## Ti3Mo3Sb2 (space group R32)
PBEsol+DMFT results
largest long-lived d-shell local moment in the paramagnetic state: 0.100 μ_B
max. d-shell μ_inst: 1.759 μ_B
mass enhancement factor: 1.147

## ordered Zr₀.₅Ti₀.₅Te (space group P-6m2), m/n superlattice, m = 2, n = 2
PBEsol+DMFT results
largest long-lived d-shell local moment in the paramagnetic state: 0.149 μ_B
max. d-shell μ_inst: 1.712 μ_B
mass enhancement factor: 1.196

## Co-Ni-Ga compound Co₄Ni₃Ga (space group I4/mmm)
PBEsol+DMFT results
largest long-lived d-shell local moment in the paramagnetic state: 0.882 μ_B
max. d-shell μ_inst: 1.614 μ_B
mass enhancement factor: 2.321

## MnCo2Ni (space group I-4m2)
PBEsol+DMFT results
largest long-lived d-shell local moment in the paramagnetic state: 2.201 μ_B
max. d-shell μ_inst: 2.836 μ_B

## Fe-Co-Ni compound FeCo₂Ni₄ (space group R3m)
PBEsol+DMFT results
largest long-lived d-shell local moment in the paramagnetic state: 1.943 μ_B
max. d-shell μ_inst: 2.447 μ_B

## Ti-Ag-Cu-Al compound Ti₂AgCuAl₂ (space group Amm2)
PBEsol+DMFT results
largest long-lived d-shell local moment in the paramagnetic state: 0.726 μ_B
max. d-shell μ_inst: 1.780 μ_B

## Fe₂Au₅Si (iron gold silicide) (space group Pbam), at the lattice parameters of Fe₂Rh₅Si
PBEsol+DMFT results
largest long-lived d-shell local moment in the paramagnetic state: 2.362 μ_B
max. d-shell μ_inst: 2.568 μ_B

## α-Ti (space group P6₃/mmc), (10-10)-plane biaxial strain: +1.5%
PBEsol+DMFT results
largest long-lived d-shell local moment in the paramagnetic state: 0.126 μ_B
max. d-shell μ_inst: 1.679 μ_B
mass enhancement factor: 1.214

## Ru11Si5 (space group Pm-3m)
PBEsol+DMFT results
largest long-lived d-shell local moment in the paramagnetic state: 0.614 μ_B
max. d-shell μ_inst: 1.641 μ_B
mass enhancement factor: 1.478